## orthorhombic KInSe2O6 (Pnma, No. 62)
r²SCAN results
u_rms(K) along a at 298 K: 0.122 Å
square root of the b-axis mean-square displacement of K at 298 K: 0.113 Å
square root of the c-axis mean-square displacement (MSD) of K at 298 K: 0.133 Å
u_rms(In) along a at 298 K: 0.096 Å
square root of the b-axis mean-square displacement of In at 298 K: 0.079 Å
square root of the c-axis mean-square displacement (MSD) of In at 298 K: 0.091 Å

## a-(Al0.89Y0.11)2O3
r²SCAN with HSE06's shift results
remark: a learned potential made the glass
computed Tauc-plot optical bandgap: 5.782 eV
n at 633 nm: 1.700

## AlP0.5625Sb0.4375/GaAs on GaAs(001)
HSE06 + spin-orbit coupling results
computed Eg(AlP0.5625Sb0.4375): 1.23 eV
computed Eg(GaAs): 1.30 eV

## trigonal SiAs4Te7 (P-3m1, No. 164)
HSE06 + spin-orbit coupling results
undoped thermopower S at 300 K with relaxation time inversely proportional to the DOS: -253 μV/K
undoped thermopower S at 900 K with relaxation time inversely proportional to the DOS: -88 μV/K

## hexagonal In2SrAs2 (P6_3/mmc, No. 194)
r²SCAN+rVV10 results
energy above the ground-state hull: 0.0 meV/atom
cohesive energy: 3.47 eV atom⁻¹
mass density: 5.52 g/cc

## Pb3Hf2S7 (Pnma)
r²SCAN+rVV10 results
average volume per atom: 24.6 Å³/atom

## tetragonal AlMoV4 (P4/mmm, No. 123)
PBEsol results
lowest zone-centre optic mode frequency (negative when imaginary): 103.2 cm⁻¹

## A15 AuNb3, under uniaxial strain of +1.5% in the [001] direction
optB88-vdW results
electronic DOS in a window of about ±0.2 eV centered on the Fermi energy: 1.468 states/eV per atom

## orthorhombic RuMn5Ti6 (Immm, No. 71)
r²SCAN results
average volume per atom: 14.0 Å³/atom

## rhombohedral barium titanate, Ni interstitial
DD-RSH-CAM results
remark: further charges may be stable
zero-phonon line for hole capture in charge state +1: 3.44 eV
reorganization energy for hole capture by the q = +1 defect: 1.62 eV
average phonon energy for hole capture in charge state +1: 64 meV
lower bound on the HR factor for hole capture at charge +1: 25.1
classical hole capture barrier (q = +1): 0.51 eV
peak emission energy Eem for hole capture at charge +1 (if radiative): 1.82 eV

## FeNiP (P4/nmm)
r²SCAN results
average volume per atom: 11.4 Å³/atom

## hexagonal Zn2PtGe (P6_3/mmc, No. 194)
HSE06 results
electronic DOS in a window of about ±0.2 eV centered on the Fermi energy: 0.151 states/eV per atom

## Li6Y(BO3)3 (P21/c)
HSE06 results
computed bandgap: 6.59 eV

## Sr2Cu15Zn2 (R-3m)
r²SCAN results
hyperbolic bandwidth: 0.00 eV
avg. Im ε_inter for λ from 800 to 2500 nm: 51

## trigonal PuAcLiO6 (P312, No. 149)
r²SCAN results
principal component of the electric field gradient at the oxygen site: 5.04 ×10²¹ V/m²
quadrupole asymmetry parameter for oxygen: 0.36
O quadrupolar coupling constant CQ (absolute value): 3.12 MHz
highest zero-field quadrupole resonance frequency of the O nuclei: 0.913 MHz

## Ti4PdCu (Cmmm)
r²SCAN results
principal component of the electric field gradient at the palladium site: -5.36 ×10²¹ V/m²
quadrupole asymmetry parameter for palladium: 0.07
Pd quadrupolar coupling constant CQ (absolute value): 85.6 MHz
highest zero-field quadrupole resonance frequency of the Pd nuclei: 25.7 MHz
principal component of the electric field gradient at the copper site: -3.72 ×10²¹ V/m²
quadrupole asymmetry parameter for copper: 0.05